C3 Hf1 Ti5 in #157 was studied in DFT-PBEsol, where its lowest q = 0 optical phonon frequency ν_opt (minus sign if imaginary) equals 171.2 cm⁻¹.

Within DFT (r2SCAN), B3 Ir3 Rh1 Zn1 in #47 (remark: metallic, and in good metals electrons carry most of the heat) is found to have a K/G of 2.96, a longitudinal speed of sound of 5.19 km/s, a vt of 2.50 km/s, a mean sound velocity vm of 2.81 km/s, a Debye temperature TD of 372 K and a minimum phonon thermal conductivity of 1.1 W/mK.

Within hybrid DFT (HSE06), Al2 Mo1 Pt3 in #123 (on the lattice of MoRu3Al2) is found to have a lowest q = 0 optical phonon frequency ν_opt (minus sign if imaginary) of 89.09 cm⁻¹.

Within r²SCAN+rVV10, K3TlTe2 in Ibam is found to have a mean net atomic charge of K from Bader analysis of 0.78 e, a mean net atomic charge of Tl from Bader analysis of 0.25 e and a mean net atomic charge of Te from Bader analysis of -1.29 e.

Within r²SCAN+rVV10 with HSE06 band edges, a CaS(100) [Fm-3m]/RbYS2(0001) [R-3m] stack is found to have a ΔEv (CaS relative to RbYS2) of -3.02 eV and a ΔEc (CaS relative to RbYS2) of -2.85 eV.

O4 Pb1 U1 in #57 was studied in DFT (r2SCAN), where its frequency of the most intense IR-active phonon equals 676 cm⁻¹, its IR intensity of the most intense mode equals 1462 km/mol, its total IR intensity equals 7117 km/mol and its highest LO frequency of the IR-active modes equals 793 cm⁻¹.

Co1 Cu2 Pd1 Sc4 in #166 was studied in DFT (r2SCAN), where its ρλ product along the least favorable axis equals 23.1 ×10⁻¹⁶ Ω m².

Cs1 Gd1 Hg1 Te3 in #63 was studied in r²SCAN+rVV10, where its mean atoms-in-molecules (AIM) basin volume for Cs equals 38.9 Å³, its mean atoms-in-molecules (AIM) basin volume for Gd equals 18.9 Å³, its mean atoms-in-molecules (AIM) basin volume for Hg equals 26.7 Å³ and its mean atoms-in-molecules (AIM) basin volume for Te equals 45.8 Å³.

Within DFT (r2SCAN), B2 Ru3 Y1 in #191 is found to have a magnetization M of 0.00 μB per atom.

Fe1 Ru1 Ta1 Ti1 in #216 was studied in DFT (r2SCAN), where its 3d-projected local density of states at the Fermi level per eV per titanium atom equals 0.50, its 5d-projected local density of states at the Fermi level per eV per tantalum atom equals 0.40, its 3d-projected local density of states at the Fermi level per eV per iron atom equals 0.39 and its 4d-projected local density of states at the Fermi level per eV per ruthenium atom equals 0.18.

tellurite (TeO2) was studied in r²SCAN and r²SCAN+rVV10, where its highest LO frequency of the IR-active modes equals 720 cm⁻¹.

Ge1 P1 S1 in #52 was studied in r²SCAN+rVV10, where its DOS effective mass m*_DOS (holes) equals 1.1 mₑ, its effective density of states in the valence band at room temperature equals 2.9e+19 cm^-3 and its VB1–VB2 splitting equals 0.07 eV.

Within DFT (r2SCAN), MgB2C2 in Pnnm is found to have a ΔHf of -0.22 eV per atom.

Within DFT (r2SCAN), Au9 Bi2 La1 in #166 is found to have a modulus of rigidity (G) of 20.3 GPa, a Young's modulus of 57.5 GPa, a transverse contraction ratio of 0.41, a crystallographic density Dx of 15.1 g cm⁻³, a bulk modulus of 112 GPa and a universal anisotropy index A^U of 0.56.

A Cu-on-Ta antisite defect in sulvanite-type Cu3TaS4 in #215 (in the growth that favours it most) was studied in r²SCAN with HSE06 band edges, where its formation energy at the VBM for charge state -2 equals 5.00 eV and its formation energy at the VBM for charge state -3 equals 8.12 eV.

Within DFT (r2SCAN), BaZnBe2F8 in C2/m is found to have an abs(CQ) for Zn of 13.7 MHz, a max. NQR freq. (Zn) of 4.01 MHz, an EFG Vzz (Be) of -0.132 ×10²¹ V/m², an asymmetry parameter of the electric field gradient at Be of 0.17, an abs(CQ) for Be of 0.169 MHz and a max. NQR freq. (Be) of 0.085 MHz.

Within B1WC, ordered KMgAs0.5Sb0.5 in #99 is found to have a computed direct gap Eg,dir of 1.860 eV.

Within r²SCAN shifted to the HSE06 gap, Ag1 Cl2 Li1 in #122 is found to have an index of refraction at 589 nm for light polarized perpendicular to the c-axis of 1.75 and a refractive index nc at 589 nm of 1.74.

A Ca-on-Al antisite defect in Al2 As4 Ca3 in #15 was studied in hybrid DFT (HSE06), where its trap level Et − Ev (0/-) equals 0.01 eV and its trap depth Ec − Et (0/-) equals 1.72 eV.

A H interstitial defect in Ag2 Ge1 S2 Te1 in #44 was studied in r²SCAN+rVV10 with HSE06 band edges, where its trap level Et − Ev (+/-) equals 0.82 eV and its trap depth Ec − Et (+/-) equals 0.17 eV.

Cr1 Mo1 O6 Ti1 in #65 was studied in PBEsol+DMFT at 600 K, paramagnetic, where its largest instantaneous local magnetic moment along one axis from DMFT equals 3.08 Bohr magnetons, its largest persistent on-site moment along one axis in the paramagnetic DMFT solution equals 2.90 Bohr magnetons and its Eg (DMFT, paramagnetic) equals 0.0 eV.

Within DFT (r2SCAN), Mn1 N4 Sr1 Y2 in #63 is found to have a 4d-projected local density of states at the Fermi level per eV per strontium atom of 0.025, a 4d-projected local density of states at the Fermi level per eV per yttrium atom of 0.077, a 3d-projected local density of states at the Fermi level per eV per manganese atom of 0.33 and a 2p-projected local density of states at the Fermi level per eV per nitrogen atom of 0.083.

Within HSE06 + SOC, holes in Ba10(PO4)6S in P-3 (remark: The holes are so heavy that they may hop rather than move in bands, which the calculation assumes) is found to have a 900 K Seebeck coefficient when doped to 1e+18 carriers per cubic centimeter of 743 μV/K, a 900 K Seebeck coefficient when doped to 1e+19 carriers per cubic centimeter of 544 μV/K, a 900 K Seebeck coefficient when doped to 1e+20 carriers per cubic centimeter of 345 μV/K and a 900 K Seebeck coefficient when doped to 1e+21 carriers per cubic centimeter of 133 μV/K.

Within DFT (r2SCAN), Cu9 Ho1 Mg2 in #194 is found to have an imaginary part of the dielectric constant due to interband transitions at 0.5 eV of 162, an imaginary part of the dielectric constant due to interband transitions at 0.75 eV of 77, an imaginary part of the dielectric constant due to interband transitions at 1 eV of 40, an imaginary part of the dielectric constant due to interband transitions at 1.25 eV of 21, an imaginary part of the dielectric constant due to interband transitions at 1.5 eV of 12 and an imaginary part of the dielectric constant due to interband transitions at 2 eV of 8.1.

Within DFT (r2SCAN), the (100) facet of Fe1 O6 Pd1 Te1 in #102 (outermost layer O, subsurface 2 O) is found to have an O surface-atom displacement along the outward normal, referenced to the slab center of -0.01 angstrom.

Within r²SCAN+rVV10, ZnSnF6(01-12) [R-3] covered by BaCu2O2(100) [I41/amd] is found to have a work of separation W_sep of 0.45 J/m², a shortest nearest-neighbor distance across the interface of 2.10 angstrom and an interface dipole barrier of -2.25 eV.

Bi4 K8 Sn1 in #227 was studied in r²SCAN+rVV10, where its modulus of rigidity (G) equals 8 GPa and its Young's modulus equals 19 GPa.

Within r²SCAN+rVV10, Bi1 La1 O1 Se2 in #129 is found to have a monolayer thickness t (top to bottom atomic plane) of 11.71 angstrom, a strain ε of the layer when freed from the bulk of -0.4 %, a stacking period per layer in the parent crystal of 14.64 angstrom and a shortest interatomic distance between layers of 3.44 angstrom.

Within DFT (r2SCAN), Sc2 Zn2 Zr1 in #127 is found to have an imaginary part of the dielectric constant due to interband transitions at 0.5 eV of 91, an imaginary part of the dielectric constant due to interband transitions at 0.75 eV of 52, an imaginary part of the dielectric constant due to interband transitions at 1 eV of 42, an imaginary part of the dielectric constant due to interband transitions at 1.25 eV of 31, an imaginary part of the dielectric constant due to interband transitions at 1.5 eV of 22 and an imaginary part of the dielectric constant due to interband transitions at 2 eV of 11.

Within hybrid DFT (HSE06), Ba3 Fe2 Nb1 S9 in #164 (at 1 GPa) is found to have a magnetization M of 0.67 μB per atom.

A Zn vacancy in N3 V1 Zn2 in #36 was studied in r²SCAN with HSE06 band edges (remark: further charges may be stable), where its N_unpaired (q = +4) equals 0.00, its N_unpaired (q = +3) equals 1 and its N_unpaired (q = -2) equals 0.00.

Within DFT (r2SCAN), Ru2 Si1 V1 in #123 is found to have a ρλ figure of merit for basal-plane transport of 6.899 10⁻¹⁶ Ω m² and a ρ0 × λ (∥ c) of 35.14 10⁻¹⁶ Ω m².